Computed values

r2SCAN+U run on SrCo2(PO4)2 (P-1) finished: convex hull distance ΔE_hull = 0.0 meV atom⁻¹, density = 4.26 g cm⁻³
r2SCAN+rVV10 shifted to the HSE06 gap run on Sr3CeTh2As6 (C2/m) finished: refractive index n at 4° from [100] (λ = 589 nm) = 3.18, refractive index along the b axis at 589 nm = 3.19, refractive index (589 nm, nearly ⊥ ab plane) = 3.06
r²SCAN run on trigonal Ag2GaAlO4 (P-3m1), V_O× defect, O-rich finished: defect formation enthalpy ΔH_f = 4.17 eV
r2SCAN + spin-orbit coupling run on orthorhombic Sc2Fe3Si (Amm2) finished: spin magnetisation = 0.69 T
r²SCAN run on monoclinic Na2CaMgF6 (P2_1/c) finished: effective mass of electrons = 0.57 m_e
r2SCAN+U shifted to the HSE06 gap run on Sr3Mn2TiO9 (P-3m1) finished: photon energy at which the direct absorption coefficient reaches 1 μm⁻¹ = 3.17 eV, calculated excess of the optical onset over the energy gap = 0.41 eV, photon energy at which the direct absorption coefficient reaches 10 μm⁻¹ = 3.30 eV, α at 589 nm (direct transitions only) = 0.00 per μm, ideal solar cell efficiency η (thickness L = 0.5 μm, direct absorption) = 2.9 %
PBEsol run on tetragonal ScPd14Zn (P4/mmm), V_Pd× defect (site 2 of 5), 32-atom cell, from the pure elements finished: defect formation enthalpy ΔH_f = 1.22 eV
PET-OMat-S (machine-learned potential) run on cubic BaPt4Cd (F-43m) finished: B_0 = 120 GPa
r²SCAN run on triclinic C17H9F4N (P-1) finished: r2SCAN band gap before spin-orbit correction = 3.03 eV
HSE06 run on Sr4H2O3 (R-3m) finished: calculated minimum vertical gap between the valence and conduction bands = 4.24 eV
rVV10 run on triclinic C4H12F4O2Te2Pb2 (P-1), at 4.5 GPa finished: V/N = 10.3 Å3/atom
r2SCAN with HSE06 band edges run on cubic Ca3Al2Si3O12 (Ia-3d), H_i defect, in the growth that favours it most finished: defect formation energy ΔH_D,q (q = +1, E_F = E_V) = -1.97 eV, defect formation energy ΔH_D,q (q = -1, E_F = E_V) = 7.35 eV
r²SCAN run on orthorhombic La3Ir4Ge4 (Immm) finished: V/N = 20.6 Å3/atom
r²SCAN run on monoclinic V2TaNbC4 (P2/m) finished: average distance from the V site to its 6 nearest neighbors = 2.124 Å
r2SCAN+U run on rhombohedral Tl3VF6 (R-3m) finished: magnetic moment per atom = 0.20 μB/atom
HSE12 run on (010) orthorhombic ScZrGa4 surface (Imm2), 6.6 Å film finished: WF = 4.32 eV
r2SCAN shifted to the HSE06 gap run on Sr5V3O12Br (P63/m) finished: photon energy at which the direct absorption coefficient reaches 1 μm⁻¹ = 5.34 eV, calculated excess of the optical onset over the energy gap = 0.07 eV, photon energy at which the direct absorption coefficient reaches 10 μm⁻¹ = 5.45 eV, α at 589 nm (direct transitions only) = 0.00 per μm, ideal solar cell efficiency η (thickness L = 0.5 μm, direct absorption) = 0.0 %
HSE06 run on monoclinic Pb3Dy14S24 (C2) finished: ε(0) = 30.0
r2SCAN with HSE06 band edges run on Lu2SiO5 (P21/c), N on O's site, site 4e at 0.29 0.06 0.3, in the growth that favours it most finished: defect formation energy ΔH_D,q (q = +1, E_F = E_V) = 1.15 eV, defect formation energy ΔH_D,q (q = 0, E_F = E_V) = 2.48 eV, defect formation energy ΔH_D,q (q = -1, E_F = E_V) = 4.77 eV
r2SCAN+rVV10 with HSE06 band edges run on Rb3GePSe7 (P-1), F on Se's site, site 2i at 0.46 0.08 0.28 finished: emission FWHM at 300 K for hole capture in charge state 0 = 0.47 eV
r2SCAN+rVV10 run on NaIBr3 (P-1) finished: energy separation between the two highest valence bands = 0.17 eV
r2SCAN+rVV10 run on monoclinic KGdGeS4 (P2_1) finished: centroid of the K-projected phonon DOS = 99 cm⁻¹, centroid of the Gd-projected phonon DOS = 101 cm⁻¹, centroid of the Ge-projected phonon DOS = 217 cm⁻¹, centroid of the S-projected phonon DOS = 235 cm⁻¹
r²SCAN run on monoclinic Ag8Te2S (C2/m) finished: average interband ε₂ between 800 and 2500 nm = 14
r2SCAN+rVV10 run on monoclinic Cs4P2Se9 (C2/c) finished: energy separation between the two highest valence bands = 0.00 eV